First-principles data

Crystal & Symmetry & Case & Theory & Cubic forces at classical thermal displacements percent of harmonic & Four phonon percent of heat carrying phonons scattering & Tunnelling percent of conductivity \\
\hline
ScOI & C2/m, No. 12 & temp. 600 K & r²SCAN+rVV10 & 21 & 20 & 14 \\